MgAl2GeN4 [I-42m, #121] / HSE / theoretical band-gap energy: 4.73 eV
calcium zirconium trioxide [Cmcm, #63] / HSE / theoretical band-gap energy: 4.63 eV
Bi2Si2O7 [C2/m] / HSE / theoretical band-gap energy: 3.48 eV
Hf3ZrSe3Te5 [P3m1, #156], at p = 1 GPa / HSE06+D3(BJ) / theoretical band-gap energy: 0.00 eV
Cd2SiAs4 [Pnma] / HSE / theoretical band-gap energy: 0.77 eV
SrCu2OSe [Cmcm] / HSE / theoretical band-gap energy: 0.60 eV
rubidium lithium magnesium chloride RbLiMg2Cl6 [C2/c, #15] / HSE / theoretical band-gap energy: 6.29 eV
C5H10N2O7P2 [P-1], at 6 GPa / r2SCAN0 / theoretical band-gap energy: 7.15 eV
Ag4AlSnSb2 [P-4m2] / HSE / theoretical band-gap energy: 0.00 eV
NiMoO3 [R-3], +2% biaxial strain in the (0001) plane, other dimensions held / GGA-PBEsol / theoretical band-gap energy: 0.00 eV
Cd2SSe [Pmm2, #25] / r²SCAN / theoretical band-gap energy: 1.22 eV
barium tin fluoride Ba4SnF10 [I4/m, #87] / r²SCAN / theoretical band-gap energy: 5.09 eV
ZrSiO4 [I41/amd] / GW (G0W0 from r2SCAN) / theoretical band-gap energy: 7.30 eV; vs measured: band gap = 6.5 eV (body-centred tetragonal, approximate experimental value)
calcium orthoarsenate [R-3m, #166] / HSE / theoretical band-gap energy: 6.14 eV
Ga2BP3 [I-4m2], on the lattice of Al2BP3 / HSE06@PBE / theoretical band-gap energy: 1.47 eV
FeSeS [P21/c, #14] / HSE / theoretical band-gap energy: 1.86 eV